Calculations on orthorhombic FeOTe in Pmma, orthorhombic with r2SCAN+rVV10 yield a unit cell volume (Z = 2) of 100.3 Å³.

With DFT-PBEsol, we obtain for AgInGa4TeS3Se4 in Cm a unit-cell volume of 685.9 Å³ and a number of atoms in the cell of 28.

Calculations on tetragonal AgCuCdSiTe₄ in I4̄, tetragonal with r2SCAN+rVV10 yield a volume of the conventional unit cell of 466.7 Å³ and a number of atoms in the cell of 16.

With DFT-r2SCAN, we obtain for tetragonal PdAu₃ in I4/mmm, tetragonal a conventional cell volume (8 atoms) of 134.6 Å³.

With PET-OMat-S+D3(BJ) (machine-learned potential), we obtain for Sb3As5Se12 in Pm a unit cell volume (20 atoms) of 499.0 Å³.

Calculations on orthorhombic B₃AlP₃As in Amm2, orthorhombic with rSCAN yield a volume of the conventional unit cell of 229.5 Å³ and a number of formula units Z of 2.

Calculations on tetragonal BeZn₃Se₄ in I4̄2m, tetragonal with SG4 yield a unit cell volume (16 atoms) of 333.1 Å³.

Calculations on ZrFeH2 in Cmcm with DFT-PBE yield a cell volume (16 atoms) of 145.5 Å³.

With DFT (LDA), we obtain for alpha-LiAlO2 in R-3m a unit-cell volume (hexagonal axes) of 93.34 Å³, a number of formula units Z of 3 and a volume per atom of 7.778 Å³.

With SevenNet-0 (machine-learned potential), we obtain for cubic Ba₂AlTaO₆ in Fm3̄m, cubic a unit-cell volume (Z = 4) of 523.6 Å³.

Calculations on orthorhombic CdTiN₂ in Pna2₁, orthorhombic with DFT-r2SCAN yield a cell volume V (16 atoms) of 222.7 Å³ and a volume per atom of 13.92 Å³.

Calculations on trigonal Ga₅AlN₆ in P3m1, trigonal with PET-MAD-S 1.6 (machine-learned potential) yield a unit cell volume (Z = 1) of 134.6 Å³.

With DFT-r2SCAN, we obtain for tetragonal BaHgGe₂O₆ in P4₂/n, tetragonal a unit-cell volume (Z = 4) of 693.6 Å³ and a volume per atom of 17.34 Å³.

With DFT-r2SCAN, we obtain for orthorhombic Ti₃NbAs₂ in Pmc2₁, orthorhombic a cell volume V (12 atoms) of 192.7 Å³.

Calculations on trigonal WTiS₃Te in P3m1, trigonal with r2SCAN+D3(BJ) yield a cell volume V (6 atoms) of 122.9 Å³.

Calculations on monoclinic Cs₇Mg₆F₁₉ in C2/m, monoclinic with DFT-r2SCAN yield a volume of the unit cell (64 atoms) of 1092 Å³.

With DFT-r2SCAN, we obtain for trigonal Hf₄C₃F₂ in P3̄m1, trigonal a volume of the unit cell (Z = 1) of 119.3 Å³.

With r2SCAN+rVV10, we obtain for PbI2 in Pnma a volume of the unit cell (12 atoms) of 458.6 Å³ and a volume per atom of 38.22 Å³.

With DFT (LDA), we obtain for AlPd2Cu in Fm-3m a unit cell volume of 208.2 Å³ and a number of formula units Z of 4.

With DFT-r2SCAN, we obtain for Sr3Ni6As2P4 in Immm a conventional cell volume of 519.0 Å³ and a number of formula units Z of 2.

With r2SCAN+rVV10, we obtain for tetragonal BaPd₂P₄ in I4/mmm, tetragonal a unit cell volume of 276.2 Å³ and a number of atoms in the cell of 14.

Calculations on monoclinic YInGa₂N₄ in Cm, monoclinic with DFT-r2SCAN yield a unit cell volume (Z = 2) of 190.7 Å³.

With DFT-r2SCAN, we obtain for orthorhombic In₄GaP₄As in Imm2, orthorhombic a cell volume V of 502.2 Å³ and a number of formula units Z of 2.

With HSEsol, we obtain for KAlTe2 in C2/c a cell volume V of 2237 Å³ and a number of atoms in the cell of 64.